Within DFT (r2SCAN), 2H-SiC (P63mc) is found to have a density-of-states mass of the electrons of 0.58 mₑ, a density-of-states mass of the holes of 1.98 mₑ, an electron mass in the lightest direction of 0.26 mₑ, an electron mass in the heaviest direction of 0.43 mₑ, a distance from the electrons' edge to the other spin's of 0.00 eV and a holes' least distance to the next band, among the states near their edge of 0.00 eV. In experiments on SiC (phase not stated), the electron mass is 0.6 m_e (mean value).